r2SCAN+rVV10 predicts that P-3m1 AgScSe2(10-12) on P42/mnm ZnF2(100) has a work per unit area to separate the interface into two free surfaces of 0.60 J/m2, a smallest cross-interface atomic separation of 1.94 angstrom and an interface dipole potential step ΔV of -0.64 eV. r2SCAN+rVV10 predicts that antifluorite-structured lithium oxide (110) with a platinum(001) overlayer (remark: this method failed a lab check: a work of adhesion's change between two substrates) has a reversible work per unit area to separate the interface into two free surfaces of 1.69 J/m2, a W<sub>ad</sub> (capped at 2γ_metal) of 1.69 J/m2 and a wetting angle of 109 °. r2SCAN+rVV10 predicts that rubidium chloride (100) grown on Ag<sub>2</sub>SiS<sub>3</sub>(001) has a work per unit area to separate the interface into two free surfaces of 0.347 J/m2, a smallest cross-interface atomic separation of 2.62 angstrom and an interface dipole potential step ΔV of -0.795 eV. r2SCAN+rVV10 predicts that Pnma CaTiO3(100) on P21/c LaTaO4(100), fit 3 has a work per unit area to separate the interface into two free surfaces of 1.35 J/m2, a smallest cross-interface atomic separation of 2.33 angstrom and an interface dipole potential step ΔV of 0.363 eV. r2SCAN+rVV10 gives P-3m1 Sb2Te(0001) on P6/mmm BaAg5(0001) a work per unit area to separate the interface into two free surfaces of 1.00 J/m2, a smallest cross-interface atomic separation of 2.74 angstrom and a contact potential of 0.41 eV. r2SCAN+rVV10 predicts that platinum(111) grown on erbium(10-11), coincidence cell 4 has a work per unit area to separate the interface into two free surfaces of 5.33 J/m2, a smallest cross-interface atomic separation of 2.66 angstrom and a contact potential of 2.55 eV. r2SCAN+rVV10 gives monoclinic HZO(001) [ferroelectric hafnia (100)] grown on ferroelectric orthorhombic hafnium oxide (100) a work per unit area to separate the interface into two free surfaces of 3.89 J/m2, a smallest cross-interface atomic separation of 2.13 angstrom and an interface dipole potential step ΔV of 0.01 eV. r2SCAN+rVV10 predicts that tungsten monoboride (112) grown on Gd<sub>2</sub>BiO<sub>2</sub>(001) has a work per unit area to separate the interface into two free surfaces of 2.91 J/m2, a smallest cross-interface atomic separation of 2.63 angstrom and a contact potential of 0.791 eV. r2SCAN+rVV10 predicts that hafnium silicate (110) grown on calcium telluride (100) has a work per unit area to separate the interface into two free surfaces of 0.51 J/m2, a smallest cross-interface atomic separation of 2.42 angstrom and an interface dipole potential step ΔV of 0.23 eV. r2SCAN+rVV10 gives Hf-terminated aluminium diboride-structured hafnium diboride (0001) with an antimony(0001) overlayer a reversible work per unit area to separate the interface into two free surfaces of 2.00 J/m2, a wetting angle of 0 ° and an interface spacing of 2.43 angstrom. r2SCAN+rVV10 gives cubic strontium zirconate (100) grown on magnesium oxide (100) a work per unit area to separate the interface into two free surfaces of 1.98 J/m2, a smallest cross-interface atomic separation of 2.19 angstrom and an interface dipole potential step ΔV of -0.440 eV. r2SCAN+rVV10 gives tantalum hemicarbide (0001) grown on LuMg(111), coincidence cell 2 a work per unit area to separate the interface into two free surfaces of 3.15 J/m2, a smallest cross-interface atomic separation of 2.97 angstrom and a contact potential of 2.10 eV. r2SCAN+rVV10 predicts that copper germanium sulfide (010) grown on tin selenide (100) [Pnma] has a work per unit area to separate the interface into two free surfaces of 0.36 J/m2, a smallest cross-interface atomic separation of 2.49 angstrom and an interface dipole potential step ΔV of 1.06 eV. r2SCAN+rVV10 gives Cs<sub>2</sub>HgO<sub>2</sub>(110) grown on SiGe(110) a work per unit area to separate the interface into two free surfaces of 0.807 J/m2, a smallest cross-interface atomic separation of 1.68 angstrom and an interface dipole potential step ΔV of -2.83 eV. r2SCAN+rVV10 gives Ti<sub>3</sub>InN(111) grown on Pt<sub>2</sub>Ge<sub>3</sub>(100) a work per unit area to separate the interface into two free surfaces of 3.48 J/m2, a smallest cross-interface atomic separation of 2.58 angstrom and a contact potential of -0.124 eV. r2SCAN+rVV10 predicts that yttrium oxyfluoride (0001) grown on BaMg<sub>2</sub>Bi<sub>2</sub>(0001) has a work per unit area to separate the interface into two free surfaces of 0.39 J/m2, a smallest cross-interface atomic separation of 2.04 angstrom and an interface dipole potential step ΔV of -1.17 eV.